Calculated properties

- ZnCdCa$_{2}$S$_{4}$ (No. 25): hybrid DFT (HSE06) unit cell volume 213.3 Å³, number of formula units Z 1
- Bi5GeS5 (C2/m): DFT (r2SCAN) unit cell volume (Z = 2) 592.9 Å³
- Fe3Ir (Pmmn): PET-OMat-S (machine-learned potential) unit cell volume (Z = 2) 96.71 Å³
- AuK$_{5}$O$_{2}$I$_{2}$ (No. 55): r²SCAN+rVV10 unit cell volume (20 atoms) 542.4 Å³
- Ag$_{2}$AuSb$_{4}$ (No. 12): HSE12s unit cell volume 349.0 Å³, number of formula units Z 2
- Zn$_{4}$BeSe$_{2}$Te$_{3}$ (No. 8): DFT (PBEsol) unit cell volume 487.2 Å³, number of formula units Z 2, volume per atom 24.36 Å³
- GeO$_{2}$ (No. 33): DFT (r2SCAN) (remark: doubtful: two programs disagree under PBEsol) unit cell volume (Z = 4) 185.0 Å³, volume per atom 15.42 Å³
- Hg$_{4}$MgTe$_{5}$ (No. 119): PET-MAD-S 1.6 (machine-learned potential) unit cell volume 703.2 Å³, number of formula units Z 2
- CuGaGe2P4 (I-42m): hybrid DFT (HSE06) unit cell volume (16 atoms) 311.2 Å³, volume per atom 19.45 Å³
- W3MoS7Se (P3m1): MACE-MPA-0+D3(BJ) (machine-learned potential) unit cell volume 218.5 Å³, number of formula units Z 1, volume per atom 18.21 Å³
- Pb$_{2}$Pd$_{4}$YMg (No. 12): DFT (PBEsol) unit cell volume 296.6 Å³, number of formula units Z 2
- NbTa$_{2}$Ti$_{4}$Al$_{3}$O$_{20}$ (No. 8): DFT (r2SCAN) unit cell volume 621.6 Å³, number of formula units Z 2
- Sn$_{2}$CuZr (No. 129): DFT (r2SCAN) unit cell volume 160.6 Å³, number of atoms in the cell 8
- Ni$_{2}$CoTiGe$_{4}$ (No. 6): DFT (PBEsol) unit cell volume 110.5 Å³, number of formula units Z 1
- VTaC (No. 156): DFT (r2SCAN) unit cell volume 37.08 Å³, number of atoms in the cell 3
- AuNb$_{4}$GeC$_{2}$ (No. 187): DFT (r2SCAN) unit cell volume 117.7 Å³, number of atoms in the cell 8
- half-Heusler BiPdZr: DFT (r2SCAN) unit cell volume 275.5 Å³, number of formula units Z 4
- TiBr$_{3}$ (No. 167): r²SCAN+rVV10 unit cell volume (hexagonal axes) 629.3 Å³, number of formula units Z 6
- PdRh$_{6}$Co (No. 12): DFT (r2SCAN) unit cell volume (16 atoms) 217.8 Å³
- orthorhombic BaI$_{2}$: optB86b-vdW unit cell volume (12 atoms) 494.8 Å³, volume per atom 41.23 Å³
- CrOF (No. 84): r²SCAN+U unit cell volume (Z = 4) 126.6 Å³
- Mo$_{4}$TaNb (No. 156): r²SCAN+SOC unit cell volume (6 atoms) 97.86 Å³
- NiPtRu$_{2}$Si$_{4}$ (No. 38): N12 unit cell volume (16 atoms) 206.9 Å³
- Hf3Cu2Zn (P4/mmm): DFT (PBEsol) unit cell volume (6 atoms) 99.96 Å³
- HgRbCsGeSe$_{4}$ (No. 82): DFT (r2SCAN) unit cell volume 541.2 Å³, number of formula units Z 2, volume per atom 33.82 Å³
- CrPt12Zn3 (P4/mmm): DFT (r2SCAN) unit cell volume 236.2 Å³, number of formula units Z 1
- Cr$_{3}$O$_{4}$ (No. 2): r²SCAN+U unit cell volume 75.95 Å³, number of atoms in the cell 7
- Al$_{2}$NAs (No. 115): SevenNet-0 (machine-learned potential) unit cell volume (4 atoms) 63.35 Å³
- InSc$_{2}$N$_{3}$ (No. 71): PET-OMAD-S (machine-learned potential) unit cell volume 139.4 Å³, number of formula units Z 2
- TaPt6In (P4/mmm): DFT (r2SCAN) unit cell volume 127.3 Å³, number of atoms in the cell 8
- Zr6AlSn (Pm-3): DFT (r2SCAN) unit cell volume (8 atoms) 174.8 Å³
- TiSi2O6 (C222): RPBE unit cell volume 295.9 Å³, number of atoms in the cell 18